DFT results

With HSE, we obtain for CdPbTeO6 (space group P312) a lowest optical phonon frequency at Γ (imaginary shown as negative) of 79.11 cm⁻¹.
With r²SCAN, we obtain for Mg3HgS3Se (space group Amm2) a volume of 24.3 Å^3/atom.
Calculations on tetragonal Pt$_{4}$TiHf$_{2}$Sb$_{4}$ (space group I$\bar{4}$2m, No. 121) with r2SCAN with spin–orbit coupling (remark: The undoped crystal's own electrons and holes change the coefficient by 10 μV/K or more up to 10¹⁸ per cm³ at 900 K, and the second set's often at heavier doping and lower temperature too. Those values hang on the gap, and on giving electrons and holes the same relaxation time. HSE06 gives these bands a gap of 1.19 eV) yield an undoped Seebeck coefficient at 600 K in the density-of-states scattering model of -577 μV K⁻¹ and an undoped Seebeck coefficient at 900 K in the density-of-states scattering model of -273 μV K⁻¹.
Calculations on cubic BiSn$_{4}$Sb$_{3}$ (space group Pm$\bar{3}$m, No. 221) with r2SCAN+rVV10 yield an unscreened Drude plasma frequency ħω_p of 8.50 eV, a lowest volume plasmon energy E$_{p}$ of 4.99 eV, an optical transparency window width ΔE above the plasmon of 0.00 eV, a −ε′/ε″ (633 nm) of 1.8, a fraction of incident sunlight absorbed by an opaque specimen of 14 % and a daylight transmittance of a 10 nm film of 14 %.